We ran r2SCAN+rVV10 shifted to the HSE06 gap on K3NaSe2 (Ibam) and found that its RI at 589 nm (along a) is 2.00, its refractive index for 589 nm light polarised parallel to the b-axis is 2.00 and its refractive index nc at 589 nm is 1.98. We ran r2SCAN+rVV10 shifted to the HSE06 gap on RbCeSe2 (R-3m) and found that its ordinary-ray index of refraction at a wavelength of 589 nm is 2.15 and its refractive index nc at 589 nm is 2.04. When TlGeVCl6 (P312) is calculated with r2SCAN+U+rVV10 shifted to the HSE06 gap, the ordinary-ray index of refraction at a wavelength of 589 nm is 2.06 and the refractive index nc at 589 nm is 2.02. When Na2HgSnSe4 (I-4) is calculated with r2SCAN+rVV10 shifted to the HSE06 gap, the ordinary-ray index of refraction at a wavelength of 589 nm is 2.68 and the refractive index nc at 589 nm is 2.69. When BaHg2ZnF8 (barium mercury zinc fluoride) (P2/m) is calculated with r2SCAN shifted to the HSE06 gap, the refractive index at 589 nm for light polarized at 36° to a is 1.62, the refractive index for 589 nm light polarised parallel to the b-axis is 1.67 and the 589 nm refractive index for polarization 36° off the c-axis is 1.67. When KScSnBr6 (P-31c) is calculated with r2SCAN+rVV10 shifted to the HSE06 gap, the ordinary-ray index of refraction at a wavelength of 589 nm is 2.10 and the refractive index nc at 589 nm is 1.96. When Cs2TiBr4 (cesium titanium bromide) (I4/mmm) is calculated with r2SCAN+U+rVV10 shifted to the HSE06 gap, the ordinary-ray index of refraction at a wavelength of 589 nm is 1.80 and the refractive index nc at 589 nm is 1.81. We ran r2SCAN+U shifted to the HSE06 gap on Sn2VF6 (tin vanadium fluoride) (C2/c) and found that its refractive index at 589 nm for light polarized at 33° to a is 1.86, its refractive index for 589 nm light polarised parallel to the b-axis is 1.87 and its 589 nm refractive index for polarization 46° off the c-axis is 1.91. We ran r2SCAN shifted to the HSE06 gap on Sr3CaRu2O9 (P21/c) and found that its refractive index for 589 nm light polarised parallel to the b-axis is 2.54, its 589 nm index of refraction with vibration direction nearly normal to (001) is 2.54 and its refractive index at 589 nm for light polarized at 8° to a is 2.57. When C6H9N3O5 (P-1) is calculated with r2SCAN+rVV10 shifted to the HSE06 gap, the refractive index at 589 nm for light polarized at 4° to a is 1.47, the refractive index at 589 nm in a direction 34° from the b axis is 1.77 and the 589 nm refractive index for polarization 50° off the c-axis is 1.90. When TlSrMnCl5 (thallium strontium manganese chloride) (C2/c) is calculated with r2SCAN+U+rVV10 shifted to the HSE06 gap, the 589 nm refractive index for polarization 9° off the c-axis is 1.74, the refractive index at 589 nm nearly normal to the bc plane is 1.76 and the refractive index for 589 nm light polarised parallel to the b-axis is 1.78. We ran r2SCAN shifted to the HSE06 gap on Na3NdY2S6 (C2/m) and found that its RI (λ = 589 nm, ⊥ ab plane) is 2.23, its RI at 589 nm (along a) is 2.36 and its refractive index for 589 nm light polarised parallel to the b-axis is 2.36. We ran r2SCAN+U shifted to the HSE06 gap on BaMo2O2(P2O7)2 (P2_1/c) and found that its refractive index at 589 nm for light polarized at 9° to a is 1.80, its refractive index for 589 nm light polarised parallel to the b-axis is 1.80 and its 589 nm index of refraction with vibration direction nearly normal to (001) is 1.92. When EuGdV2O8 (I-4m2) is calculated with r2SCAN shifted to the HSE06 gap, the ordinary-ray index of refraction at a wavelength of 589 nm is 1.94 and the refractive index nc at 589 nm is 2.08. When K3LaTe2O9 (P6_3/mmc) is calculated with r2SCAN shifted to the HSE06 gap, the ordinary-ray index of refraction at a wavelength of 589 nm is 1.76 and the refractive index nc at 589 nm is 1.80. We ran r2SCAN+rVV10 shifted to the HSE06 gap on C14H12CdO8S (P2/c) and found that its refractive index for 589 nm light polarised parallel to the b-axis is 1.76, its 589 nm refractive index for polarization 45° off the c-axis is 1.81 and its refractive index at 589 nm for light polarized at 18° to a is 1.90. We ran r2SCAN shifted to the HSE06 gap on PbZrO3 (Pbam) and found that its RI at 589 nm (along a) is 2.39, its refractive index for 589 nm light polarised parallel to the b-axis is 2.42 and its refractive index nc at 589 nm is 2.41. Experiment gives it a refractive index of 2.18 (at 589 nm, middle principal value). When CoVO3 (cobalt vanadium oxide) (P-1) is calculated with r2SCAN+U shifted to the HSE06 gap, the 589 nm refractive index for polarization 30° off the c-axis is 2.38, the refractive index at 589 nm in a direction 32° from the b axis is 2.41 and the refractive index at 589 nm for light polarized at 27° to a is 2.71. When Rb3NdTm2Se6 (rubidium neodymium thulium selenide) (C2/m) is calculated with r2SCAN+rVV10 shifted to the HSE06 gap, the RI (λ = 589 nm, ⊥ ab plane) is 2.31, the refractive index for 589 nm light polarised parallel to the b-axis is 2.45 and the RI at 589 nm (along a) is 2.46. When C9H7FO (P-1) is calculated with r2SCAN+rVV10 shifted to the HSE06 gap, the 589 nm refractive index for polarization 49° off the c-axis is 1.50, the refractive index at 589 nm for light polarized at 18° to a is 1.90 and the refractive index at 589 nm in a direction 38° from the b axis is 1.93. We ran r2SCAN+rVV10 shifted to the HSE06 gap on NH4HPO3F (P-1) and found that its refractive index at 589 nm for light polarized at 55° to a is 1.49, its 589 nm refractive index for polarization 23° off the c-axis is 1.51 and its refractive index at 589 nm in a direction 42° from the b axis is 1.55. When magnesium gallate (MgGa2O4) (Cm) is calculated with r2SCAN shifted to the HSE06 gap, the refractive index at 589 nm for light polarized at 25° to a is 1.83, the refractive index for 589 nm light polarised parallel to the b-axis is 1.85 and the 589 nm refractive index for polarization 35° off the c-axis is 1.85. Experimentally, MgGa2O4 (spinel, Fd-3m) has a refractive index of 2 (single crystal, at 300 nm, ellipsometry). We ran r2SCAN+rVV10 shifted to the HSE06 gap on Rb2GeO2Se (C2/m) and found that its refractive index for 589 nm light polarised parallel to the b-axis is 1.74, its 589 nm index of refraction with vibration direction nearly normal to (001) is 1.80 and its refractive index at 589 nm for light polarized at 9° to a is 1.96. We ran r2SCAN+rVV10 shifted to the HSE06 gap on C10H6F4O4 (P2_1/c) and found that its refractive index for 589 nm light polarised parallel to the b-axis is 1.67, its 589 nm refractive index for polarization 11° off the c-axis is 1.70 and its refractive index at 589 nm for light polarized at 28° to a is 1.82. When K3TlI4 (potassium thallium iodide) (I4/mmm) is calculated with r2SCAN shifted to the HSE06 gap+SOC, the ordinary-ray index of refraction at a wavelength of 589 nm is 2.04 and the refractive index nc at 589 nm is 1.97. When Fr2ZrS3 (francium zirconium sulfide) (Cmcm) is calculated with r2SCAN+rVV10 shifted to the HSE06 gap, the RI at 589 nm (along a) is 2.17, the refractive index for 589 nm light polarised parallel to the b-axis is 2.22 and the refractive index nc at 589 nm is 2.37. We ran r2SCAN+rVV10 shifted to the HSE06 gap on SnNSe (P21/c) and found that its index of refraction for 589 nm light polarized perpendicular to the bc-plane is 2.76, its refractive index for 589 nm light polarised parallel to the b-axis is 5.54 and its refractive index nc at 589 nm is 5.70. When Rb2HfCl4F2 (C2/m) is calculated with r2SCAN+rVV10 shifted to the HSE06 gap, the 589 nm refractive index for polarization 49° off the c-axis is 1.64, the refractive index at 589 nm for light polarized at 38° to a is 1.73 and the refractive index for 589 nm light polarised parallel to the b-axis is 1.74. We ran r2SCAN shifted to the HSE06 gap on stillwellite-type PrGeBO5 (P3_1) and found that its ordinary-ray index of refraction at a wavelength of 589 nm is 1.81 and its refractive index nc at 589 nm is 1.85. We ran r2SCAN shifted to the HSE06 gap on Li2Tl2MgF6 (lithium thallium magnesium fluoride) (R-3m) and found that its ordinary-ray index of refraction at a wavelength of 589 nm is 1.72 and its refractive index nc at 589 nm is 1.75. When K3PmSm2Se6 (potassium promethium samarium selenide) (C2/m) is calculated with r2SCAN+rVV10 shifted to the HSE06 gap, the RI (λ = 589 nm, ⊥ ab plane) is 2.32, the refractive index for 589 nm light polarised parallel to the b-axis is 2.51 and the RI at 589 nm (along a) is 2.51. When Cs3UF8 (cesium uranium fluoride) (P6_3mc) is calculated with r2SCAN+U shifted to the HSE06 gap, the ordinary-ray index of refraction at a wavelength of 589 nm is 1.55 and the refractive index nc at 589 nm is 1.56.